DFT results

[r2SCAN+rVV10] SrSe3 (Pc, monoclinic): volume per atom = 28.2 Å3/atom
[DFT-r2SCAN] TiNi9Sb2 (P4/mmm, tetragonal): absorptive part of the interband relative permittivity at 0.5 eV = 38, absorptive part of the interband relative permittivity at 0.75 eV = 55, absorptive part of the interband relative permittivity at 1 eV = 47, absorptive part of the interband relative permittivity at 1.25 eV = 51, absorptive part of the interband relative permittivity at 1.5 eV = 46, absorptive part of the interband relative permittivity at 2 eV = 23
[DFT-r2SCAN] Na5AgGe2S7 (C2/c, monoclinic): G = 14 GPa, E-modulus = 37 GPa
[DFT-r2SCAN] Y3CoO6 (R-3, rhombohedral), temperature: 300: lattice contribution to the thermal conductivity at room temperature, maximized over direction (Boltzmann equation, r2SCAN functional) = 12.81 W/(m K), r2SCAN-BTE orientationally averaged lattice thermal conductivity at room temperature in the isotopically pure limit = 11.63 W/(m K), r2SCAN BTE 4ph share of heat-carrying phonon scattering at room temperature = 2.1 %, Λ at κ_cum/κL = 0.5 (r2SCAN phonon BTE, 300 K) = 110.6 nm, lattice thermal conductivity κa at room temperature from r2SCAN BTE calculations = 12.81 W/(m K), r2SCAN lattice thermal conductivity κL in the b direction at room temperature from the phonon Boltzmann equation = 12.81 W/(m K)
[DFT-r2SCAN] Hf2RhAu3 (P4mm, tetragonal), +0.5% uniaxial deformation along [110]: frequency of the lowest Γ-point optical mode (negative values denote imaginary frequencies) = 66.79 cm⁻¹
[DFT-r2SCAN] Ba2Te2SeS (P1), -2.4% biaxial strain in the (001) plane (remark: doubtful): strain energy = 7.420 meV/atom
[HISS] CN (Pnnm, orthorhombic), under biaxial strain of -4.5% in the (010) plane: computed lowest direct band-gap energy E_dir = 7.622 eV, strain energy = 92.56 meV/atom, mean in-plane stress σ∥ (positive = tensile) = -58.26 GPa
[DFT-PBEsol] Mg2SeTe (P4/mmm): frequency of the lowest Γ-point optical mode (negative values denote imaginary frequencies) = 38.97 cm⁻¹
[r2SCAN+rVV10 with HSE06 band edges] Fm-3m K2Se(111) on P-3m1 La2O3(0001): ΔEv (K2Se relative to La2O3) = 1.90 eV, ΔEc (K2Se relative to La2O3) = -0.42 eV
[DFT-r2SCAN] TiNb2Pd (P4mm, tetragonal): G = 52.3 GPa, E-modulus = 142 GPa, lateral contraction ratio ν = 0.36, mass per unit volume = 8.37 g cm⁻³, hydrostatic bulk modulus = 168 GPa, Ranganathan–Ostoja-Starzewski anisotropy index = 0.15
[DFT-HSE06] orthorhombic calcium silicon nitride, Va_N center, 8c site (0.2, 0.57, 0.41) (remark: further charges may be stable): charge-state transition level (+3/+1) referenced to the VBM = 1.32 eV, charge-state transition level (+3/+1) under the CBM = 3.42 eV, charge-state transition level (+1/-1) referenced to the VBM = 3.50 eV, charge-state transition level (+1/-1) under the CBM = 1.24 eV
[DFT-r2SCAN] La2Pd4AgSi3 (P-4m2, tetragonal): CIELAB lightness L* = 74, CIELAB red-green coordinate a* = 0.00, CIELAB b* (+ yellow, − blue) = 4, CIE 1976 a,b chroma = 4
[LAK] Ga2SbS4 (I4/m) (remark: doubtful: a missing or small moment may come from starting with too little spin, or none): computed bandgap energy = 0.00 eV
[DFT-r2SCAN] Ba2PtAg3In4 (P-4m2): partial DOS of Ba 5d states at EF per eV and Ba atom = 0.62, partial DOS of Pt 5d states at EF per eV and Pt atom = 0.27, partial DOS of Ag 4d states at EF per eV and Ag atom = 0.066, partial DOS of In 5s states at EF per eV and In atom = 0.065, partial DOS of In 5p states at EF per eV and In atom = 0.77
[r2SCAN+U] VP4O12 (C2/c, monoclinic): energy above hull (E_hull) = 38 meV/atom, mass per unit volume = 2.93 g cm⁻³
[r2SCAN+rVV10 shifted to the HSE06 gap] BaPbGeS4 (P21/m, monoclinic): refractive index at 589 nm for light polarized along b = 2.56, principal refractive index at 589 nm (35° from a) = 2.62, refractive index at 589 nm at 17° to the c axis = 2.64
[DFT-r2SCAN] Sr2AuSi (Amm2): average atomic basin volume of strontium from Bader analysis = 22.1 Å3, average atomic basin volume of gold from Bader analysis = 38.7 Å3, average atomic basin volume of silicon from Bader analysis = 34.0 Å3
[DFT-r2SCAN] ErMnSi (P4/nmm) (remark: 4f moments left out): maximum local magnetic moment = 3.52 Bohr magnetons, saturation magnetization = 0.00 T, absolute spin polarisation at the Fermi level = 0.00 %, E(lowest non-FM order) − E(FM) = -161.8 meV per magnetic atom
[r2SCAN with HSE06 band edges] Fe3Lu on amorphous SiO2 (remark: a learned potential made the glass; doubtful): EF − Ev at the interface = 5.734 eV
[EAM (force field)] Pt4Ag3 (I4/mmm): Voigt–Reuss–Hill shear modulus = 48.82 GPa, VRH-averaged elastic modulus E = 132.9 GPa, elastic constant C11 = 291.2 GPa, elastic constant C12 = 120.8 GPa, elastic constant C13 = 131.9 GPa, elastic constant C33 = 157.8 GPa
[vdW-DF2] Cr2MnZnF8 (C2/m) (remark: not the ground state): computed energy gap between occupied and unoccupied states = 0.353 eV
[r2SCAN with HSE06 band edges] Bi2Al4O9 (Pbam, orthorhombic), Al_i center, at the chemical potential limit most favorable to the defect (remark: further charges may be stable): E_form at the VBM (q = +3) = -2.63 eV, E_form at the VBM (q = +2) = 0.11 eV, E_form at the VBM (q = +1) = 2.96 eV
[r2SCAN+rVV10] TiBi4 (Ibam, orthorhombic): unscreened free-electron (Drude) plasma energy = 3.60 eV, lowest of the three principal unscreened plasma energies = 3.15 eV, lowest bulk plasmon energy = 15.77 eV, LSPR quality factor −ε′/ε″ (λ = 633 nm) = 0.10, percentage of solar radiation absorbed by an opaque slab = 37 %, VLT (10 nm film) = 16 %
[SevenNet-0 (machine-learned potential)] ordered InP0.75As0.25 (Pmm2, orthorhombic), Va_In^0 center (next to 4 P), relative to the pure elements, supercell of 32 atoms: formation enthalpy = 2.48 eV